First-principles data

| Formula | Space group | System | Method | Remark | Result | expt. |
|---|---|---|---|---|---|---|
| Zr6NiGe2 | P-62m | - | r2SCAN | - | shear modulus 62.9 GPa; Young's modulus 162 GPa; Poisson ratio 0.28; density 7.03 g/cm³; hydrostatic bulk modulus 124 GPa; universal anisotropy index 0.15 | - |
| monoclinic CoFeMnPd8 | Cm, monoclinic | - | r2SCAN | doubtful: it includes the strain energy of another functional's geometry | formation energy -0.19 eV/atom | - |
| monoclinic BiLa2Te6Tl3 | C2/m, monoclinic | - | r2SCAN+rVV10 | - | nearest neighbours (Bi–Te) 3.16 Å; nearest neighbours (La–Te) 3.22 Å; nearest neighbours (Tl–Te) 3.43 Å | - |
| tetragonal CuPt2W | P4/mmm, tetragonal | - | mBEEF | - | formation energy -0.32 eV/atom | - |
| monoclinic NiPtSn2Ti2 | Pm, monoclinic | recoil-free γ-ray resonance absorption by tin-119 | r2SCAN | - | mean isomer shift against CaSnO3 or SnO2 1.48 mm/s | - |
| tetragonal CrMo14Nb | P4/mmm, tetragonal | - | r2SCAN | - | field gradient Vzz (Nb) -0.39 ×10²¹ V/m²; field gradient's asymmetry (Nb) 0.00; quadrupole coupling size (Nb) 3.05 MHz; highest NQR line (Nb) 0.508 MHz | - |
| rhombohedral Li3S8Sc3Zr | R-3m, rhombohedral | - | r2SCAN | - | quadrupole coupling size (Sc) 0.335 MHz; highest NQR line (Sc) 0.068 MHz; field gradient Vzz (Zr) 0.27 ×10²¹ V/m²; field gradient's asymmetry (Zr) 0.00; quadrupole coupling size (Zr) 1.15 MHz; highest NQR line (Zr) 0.344 MHz | - |
| B3 magnesium selenide | - | -1.2% biaxial strain in the (001) plane | HSE12 | - | calculated smallest direct gap 3.961 eV | unstrained MgSe (zinc blende, F-43m): band gap 4.05 eV (300 K) |